We ran r²SCAN on K at an interstitial site in monoclinic Dy2O3 [C2/m] (remark: 4f moments left out) and found that its volume occupied by a single inserted K atom is 15.7 Å^3 and its total magnetic moment of the cell with one extra K atom relative to the pristine cell is 0.00 μ_B.